Na4Al3Ge3O12Br (space group P-43n) by an optimally tuned hybrid with spin-orbit coupling → calculated band gap 8.20 eV
Li6WO6 (space group R-3) by HSE06@PBE → calculated band gap 5.06 eV
metaboric acid (space group P2_12_12_1) by r2SCAN → calculated band gap 7.55 eV
CaBe(CO3)F2 (space group Pma2) by HSE06 → calculated band gap 7.66 eV
B2AsSb (space group P-4m2), at 8 GPa by r2SCAN → calculated band gap 0.90 eV
KSbBr4 (space group Pnna) by DD-r2SCANH with spin-orbit coupling → calculated band gap 4.34 eV
Mn2FeTe3 (space group R32), -1.5% biaxial strain in the (0001) plane by LDA → calculated band gap 0.00 eV
CaMgHf2N4 (space group R-3m) by DD-r2SCANH with spin-orbit coupling → calculated band gap 1.92 eV
galena (lead sulphide) (space group Fm-3m), -1.5% biaxial strain in the (001) plane by GW (G0W0 from PBE) → calculated band gap 0.56 eV [measured: unstrained PbS (NaCl type, Fm-3m): band gap 0.42 eV]
InPd2Sb (space group P-6m2), on the lattice of InCu2Sb by optB88-vdW → calculated band gap 0.00 eV
La3TiSb5 (space group P6_3/mcm) by r2SCAN+rVV10 → calculated band gap 0.00 eV
Y4MnCuTi2O12 (space group P-1) by PBE (remark: doubtful: the gap is so narrow that the bands may be crossed or inverted) → calculated band gap 0.03 eV
BYF (space group C2/m) by HSE06 → calculated band gap 9.50 eV
β-cristobalite silicon(IV) oxide (space group I-42d), -3% biaxial strain in the (001) plane by PBEsol → calculated band gap 5.95 eV [measured: unstrained SiO2 (phase not stated): band gap 8.8 eV (approximate value)]
Sr2Mg3CdAs4 (space group Cm) by HSE06 → calculated band gap 1.81 eV
NiTcO3 (space group R3c) by HSE06 → calculated band gap 2.79 eV
gallium monoarsenide, -4.5% biaxial strain in the (111) plane, other dimensions held by GW (G0W0 from LDA) → calculated band gap 1.32 eV [measured: unstrained GaAs (sphalerite, F-43m): band gap 1.42 eV (298 K)]
CrMoN2 (space group P-3m1), +0.75% uniaxial strain along [1-100] by PBE → calculated band gap 0.00 eV
LiAuF4 (space group P42/m) by HSE06 → calculated band gap 4.84 eV
BaPt3Se4 (space group P4/m) by HSE06 → calculated band gap 1.52 eV
EuCdSi (space group P-62m) by r2SCAN → calculated band gap 0.00 eV
B1 thallous chloride by PBEsol → calculated band gap 2.08 eV [measured: TlCl (cubic, Pm-3m): band gap 3.2 eV]
SrAl2HfO6 (space group P4/mmm) by PBE → calculated band gap 2.17 eV
BiPoCl (space group P3m1) by r2SCAN+rVV10 → calculated band gap 1.08 eV